DFT results

Compound; Symmetry; Method; Valence spin splitting [meV]; Valence spin splitting coefficient α [eV Å]; Conduction spin splitting [meV]; Conduction spin splitting coefficient α [eV Å]
IrBiSb; P2₁/c, monoclinic; r2SCAN+SOC; 0.00; 0.00; 0.00; 0.00